{"formula": "HoZnIn5", "sg": "P4/mmm", "case": "(112) surface", "xc": "r2SCAN+rVV10", "surface energy [J/m²]": 0.7}
{"formula": "potassium rhodium selenide (KRhSe₂)", "sg": "R3m, No. 160", "case": "(112̄0) face, 3.8 Å thin film", "xc": "PET-OMAD-S (machine-learned potential)", "surface energy [J/m²]": 0.5}
{"formula": "silver hexafluorophosphate (AgPF₆)", "sg": "Fm3̄m, No. 225", "case": "(210) face", "xc": "r2SCAN+rVV10", "surface energy [J/m²]": 0.2}
{"formula": "(001) Sr₆CoAl₂Ta₃O₁₈ surface", "sg": "Immm, No. 71", "case": "spin-paired calculation", "xc": "r2SCAN+rVV10", "surface energy [J/m²]": 1.6}
{"formula": "tantalum niobium boride (Ta₃NbB)", "sg": "Cmcm, No. 63", "case": "(001) face", "xc": "r2SCAN+rVV10", "surface energy [J/m²]": 3.2}
{"formula": "PdGe2", "sg": "Fm-3m", "case": "(110) surface, ending in half a plane of PdGe2 over PdGe2", "xc": "r2SCAN", "surface energy [J/m²]": 0.8}
{"formula": "tantalum osmium silicide (Ta₁₁OsSi₂₄)", "sg": "C2, No. 5", "case": "(110) face", "xc": "r2SCAN", "surface energy [J/m²]": 2.0}
{"formula": "(101̄) In₃Te₂Se₂ surface", "sg": "C2/m, No. 12", "xc": "r2SCAN+rVV10", "surface energy [J/m²]": 0.4}
{"formula": "(211̄) PbYBiZrO₆ surface", "sg": "Pc, No. 7", "xc": "r2SCAN+rVV10", "surface energy [J/m²]": 0.9}
{"formula": "V-Ni compound VNi", "sg": "I4₁/amd, No. 141", "case": "(114) face", "xc": "r2SCAN", "surface energy [J/m²]": 2.6}
{"formula": "CrRu3", "sg": "P-6m2", "case": "(11-20) surface, 8.0 Å film", "xc": "PBEsol", "surface energy [J/m²]": 3.4}
{"formula": "Mo-Zn-Ga compound Mo₂Zn₃Ga", "sg": "P6₃/mmc, No. 194", "case": "(213̄0) face", "xc": "r2SCAN", "surface energy [J/m²]": 1.8}
{"formula": "Ba₄Bi₂Cd₂O₁₀(O₂)", "sg": "Cm, No. 8", "case": "(111) face", "xc": "r2SCAN", "remark": "perhaps lowered by a distortion", "surface energy [J/m²]": 0.9}
{"formula": "K2Pd3Se4", "sg": "Fmmm", "case": "(110) surface, 5.5 Å film", "xc": "HSE06", "remark": "doubtful: it includes the strain energy of another functional's geometry", "surface energy [J/m²]": 0.6}
{"formula": "Ca-Mg-Ag compound CaMgAg", "sg": "Pnma, No. 62", "case": "(100) face, outermost layer Ag, subsurface Mg", "xc": "r2SCAN", "surface energy [J/m²]": 0.9}
{"formula": "Cu2HgSiSeS3", "sg": "Cm", "case": "(11-1) surface", "xc": "r2SCAN", "surface energy [J/m²]": 0.4}